Calculated properties

NiIr (#123) / RPA@r2SCAN / energy of formation 0.03 eV per atom
ZrCa$_{6}$Se$_{8}$ (#225) / DFT-HSE06 / lattice constant a 11.80 Å / density 3.899 g/cm³ / mean distance to the nearest neighbour 2.845 Å / shortest distance from Ca to its first shell of neighbours 2.949 Å / longest distance from Ca to its first shell of neighbours 2.957 Å